Simulation summary

compound; space group; functional; result
C11H8Br2N4; Cc; r2SCAN+rVV10; "number of 4p electrons per bromine atom in filled states 5.0; occupied Br 4p band centre relative to the VBM -3.01 eV"
TlRhMo2O8; P-3m1; r2SCAN meta-GGA; "number of 4d electrons per molybdenum atom in filled states 3.5; occupied Mo 4d band centre relative to the VBM -5.01 eV; number of 2p electrons per oxygen atom in filled states 4.7; occupied O 2p band centre relative to the VBM -3.57 eV"
Ni2Pt6Ga; P42/mnm; r2SCAN meta-GGA; "number of 3d electrons per nickel atom in filled states 8.7; Ni 3d-band center vs. E_F (occupied states) -1.94 eV; number of 5d electrons per platinum atom in filled states 9.0; Pt 5d-band center vs. E_F (occupied states) -3.50 eV; number of 4s electrons per gallium atom in filled states 1.1; Ga 4s-band center vs. E_F (occupied states) -8.09 eV"
RbNiRhCl6; P312; r2SCAN+U+rVV10; "number of 3p electrons per chlorine atom in filled states 5.5; occupied Cl 3p band centre relative to the VBM -2.63 eV"
CuAl2(SeO3)4; P21/c; r2SCAN+U+rVV10; "number of 2p electrons per oxygen atom in filled states 4.9; occupied O 2p band centre relative to the VBM -3.09 eV"
BaBiTaO6; P-31c; r2SCAN meta-GGA; "number of 5p electrons per barium atom in filled states 6.0; occupied Ba 5p band centre relative to the VBM -9.78 eV; number of 6s electrons per bismuth atom in filled states 1.0; occupied Bi 6s band centre relative to the VBM -8.09 eV; number of 6p electrons per bismuth atom in filled states 1.0; occupied Bi 6p band centre relative to the VBM -3.64 eV"
NaBiCrMoO8; I-4; r2SCAN meta-GGA; "number of 6s electrons per bismuth atom in filled states 1.8; occupied Bi 6s band centre relative to the VBM -7.81 eV; number of 6p electrons per bismuth atom in filled states 1.1; occupied Bi 6p band centre relative to the VBM -4.05 eV; number of 3d electrons per chromium atom in filled states 3.9; occupied Cr 3d band centre relative to the VBM -3.97 eV"
Bi2AsSe; P2/c; r2SCAN+rVV10; "number of 6s electrons per bismuth atom in filled states 1.9; Bi 6s-band center vs. E_F (occupied states) -11.14 eV; number of 6p electrons per bismuth atom in filled states 2.7; number of 4s electrons per arsenic atom in filled states 1.8; As 4s-band center vs. E_F (occupied states) -10.85 eV; number of 4p electrons per arsenic atom in filled states 3.6"
brucite Mg(OH)2; -; r2SCAN+rVV10; "number of 2p electrons per oxygen atom in filled states 5.3; occupied O 2p band centre relative to the VBM -2.24 eV; number of 1s electrons per hydrogen atom in filled states 0.3; occupied H 1s band centre relative to the VBM -5.19 eV"
C10H10AuCl5N2; Ibam; r2SCAN+rVV10; "number of 2p electrons per carbon atom in filled states 2.7; occupied C 2p band centre relative to the VBM -4.92 eV; number of 3p electrons per chlorine atom in filled states 5.5; occupied Cl 3p band centre relative to the VBM -1.34 eV"
ZrTiO4; C2/m; r2SCAN meta-GGA; "number of 4d electrons per zirconium atom in filled states 1.7; occupied Zr 4d band centre relative to the VBM -3.18 eV; number of 3d electrons per titanium atom in filled states 1.9; occupied Ti 3d band centre relative to the VBM -2.86 eV; number of 2p electrons per oxygen atom in filled states 4.9; occupied O 2p band centre relative to the VBM -2.16 eV"
LiMnCrF6; P-31c; r2SCAN+U; "number of 3d electrons per manganese atom in filled states 5.1; occupied Mn 3d band centre relative to the VBM -1.67 eV; number of 3d electrons per chromium atom in filled states 3.9; occupied Cr 3d band centre relative to the VBM -2.68 eV; number of 2p electrons per fluorine atom in filled states 5.7; occupied F 2p band centre relative to the VBM -4.32 eV"
HfPt5Ge; P4/mmm; r2SCAN meta-GGA; "number of 5d electrons per hafnium atom in filled states 2.9; Hf 5d-band center vs. E_F (occupied states) -4.48 eV; number of 5d electrons per platinum atom in filled states 9.0; Pt 5d-band center vs. E_F (occupied states) -4.22 eV; number of 4s electrons per germanium atom in filled states 1.4; Ge 4s-band center vs. E_F (occupied states) -10.64 eV"
RhV3S6; P-1; r2SCAN meta-GGA; "number of 4d electrons per rhodium atom in filled states 7.8; Rh 4d-band center vs. E_F (occupied states) -3.41 eV; number of 3d electrons per vanadium atom in filled states 3.7; V 3d-band center vs. E_F (occupied states) -2.39 eV; number of 3p electrons per sulfur atom in filled states 4.6; S 3p-band center vs. E_F (occupied states) -3.88 eV"
MnAu3; P63/mmc; r2SCAN meta-GGA; "number of 3d electrons per manganese atom in filled states 5.4; Mn 3d-band center vs. E_F (occupied states) -3.66 eV; number of 5d electrons per gold atom in filled states 9.7; Au 5d-band center vs. E_F (occupied states) -4.70 eV"
Ba4Ag2Ga; R-3m; r2SCAN meta-GGA; "number of 4p electrons per gallium atom in filled states 3.3; Ga 4p-band center vs. E_F (occupied states) -0.71 eV"
C16H20Cl2CuN4O10; P-1; r2SCAN+rVV10; "number of 2p electrons per carbon atom in filled states 2.7; occupied C 2p band centre relative to the VBM -5.04 eV; number of 2p electrons per oxygen atom in filled states 4.7; occupied O 2p band centre relative to the VBM -3.61 eV; number of 3p electrons per chlorine atom in filled states 1.4; occupied Cl 3p band centre relative to the VBM -8.09 eV"
T2-phase Nb5GeB2; -; r2SCAN meta-GGA; "number of 4d electrons per niobium atom in filled states 4.1; Nb 4d-band center vs. E_F (occupied states) -2.19 eV; number of 4s electrons per germanium atom in filled states 1.2; Ge 4s-band center vs. E_F (occupied states) -9.38 eV; number of 4p electrons per germanium atom in filled states 2.9; Ge 4p-band center vs. E_F (occupied states) -3.25 eV"
C10H10Cl2N2O2; P21; r2SCAN+rVV10; "number of 2p electrons per nitrogen atom in filled states 3.2; occupied N 2p band centre relative to the VBM -5.92 eV; number of 3p electrons per chlorine atom in filled states 5.1; occupied Cl 3p band centre relative to the VBM -3.84 eV"
Ca3PdAu3; C2/m; r2SCAN meta-GGA; "number of 4d electrons per palladium atom in filled states 9.6; Pd 4d-band center vs. E_F (occupied states) -2.58 eV; number of 5d electrons per gold atom in filled states 9.8; Au 5d-band center vs. E_F (occupied states) -4.72 eV"
Ba2Pt6ZnB; R-3m; r2SCAN meta-GGA; "number of 2p electrons per boron atom in filled states 2.6; B 2p-band center vs. E_F (occupied states) -4.92 eV"
Cu2ZnGa; Pmmn; r2SCAN meta-GGA; "number of 3d electrons per copper atom in filled states 9.8; Cu 3d-band center vs. E_F (occupied states) -3.58 eV; number of 3d electrons per zinc atom in filled states 10; Zn 3d-band center vs. E_F (occupied states) -7.97 eV; number of 4s electrons per gallium atom in filled states 1.4; Ga 4s-band center vs. E_F (occupied states) -7.27 eV"
La8PdZn2; C2/m; r2SCAN meta-GGA; "number of 3d electrons per zinc atom in filled states 9.9; Zn 3d-band center vs. E_F (occupied states) -7.07 eV"
RhSnRuO6; P42nm; r2SCAN meta-GGA; "number of 4d electrons per ruthenium atom in filled states 5.8; Ru 4d-band center vs. E_F (occupied states) -3.50 eV; number of 2p electrons per oxygen atom in filled states 4.9; O 2p-band center vs. E_F (occupied states) -4.26 eV"